Compound, Symmetry, Theory, Result
Sr2Lu2Cu2Se3S3, No. 8, PET-MAD-S 1.6 (machine-learned potential), cell volume (24 atoms) 537.2 Å³
ThMnCuGe2, No. 131, PBE, unit cell volume 181.5 Å³; number of formula units Z 2
SnAsTe, P-3m1, r²SCAN+rVV10, unit cell volume (6 atoms) 171.4 Å³; volume per atom 28.57 Å³
NbAs2, P6422, PBEsol, cell volume (9 atoms) 147.6 Å³; volume per atom 16.40 Å³
HfZrN2, No. 123, PBEsol, volume of the conventional unit cell (4 atoms) 46.38 Å³; volume per atom 11.60 Å³
Pt3RhO5, Pnma, r2SCAN, conventional cell volume (Z = 4) 414.7 Å³
TiPdZn2, No. 216, r2SCAN, cell volume 231.8 Å³; number of atoms in the cell 16
Ga2SnO3, No. 164, r²SCAN+rVV10, unit cell volume 97.14 Å³; number of formula units Z 1; volume per atom 16.19 Å³
ScHf7NiPd9Sn8, No. 160, r2SCAN, "conventional cell volume (hexagonal axes, 78 atoms) 1556 Å³; volume per atom 19.95 Å³"
berndtite (SnS2), No. 164, LDA, volume of the conventional unit cell (3 atoms) 65.55 Å³; volume per atom 21.85 Å³
ZrHfZn4, No. 216, HSE06, volume of the conventional unit cell 402.4 Å³; number of formula units Z 4; volume per atom 16.77 Å³
Mn2In, No. 139, r2SCAN, unit cell volume 104.4 Å³; number of atoms in the cell 6; volume per atom 17.40 Å³
trigonal Te, P3121, revTPSS, unit cell volume 101.6 Å³; number of atoms in the cell 3
Ge2Sn, No. 44, r2SCAN, unit cell volume 320.5 Å³; number of formula units Z 4
Cr3Mn7Al16, R3m, PBE, "cell volume (hexagonal axes, Z = 3) 1081 Å³; volume per atom 13.86 Å³"
MnFeSe2, P-4m2, r²SCAN+rVV10, unit cell volume (Z = 1) 74.40 Å³
RbCs3BrICl2, No. 123, PET-OMat-S (machine-learned potential), conventional cell volume 393.1 Å³; number of atoms in the cell 8; volume per atom 49.14 Å³
TiIn2, No. 65, PBEsol, unit-cell volume 237.0 Å³; number of formula units Z 4
Ti2SiGe, No. 38, LAK, volume of the conventional unit cell 125.3 Å³; number of atoms in the cell 8
Fe4SnSi3, No. 146, PBE, unit cell volume (hexagonal axes) 300.2 Å³; number of formula units Z 3
Sr3ZnN2O, P4/mmm, vdW-DF2, conventional cell volume (7 atoms) 138.4 Å³; volume per atom 19.77 Å³
PtAlSi, No. 216, r2SCAN, volume of the unit cell (12 atoms) 194.9 Å³
chalcopyrite CdGeP2, -, vdW-DF-cx, unit cell volume (16 atoms) 356.5 Å³; volume per atom 22.28 Å³
AuInAt4, No. 82, r2SCAN, cell volume 538.8 Å³; number of atoms in the cell 12; volume per atom 44.90 Å³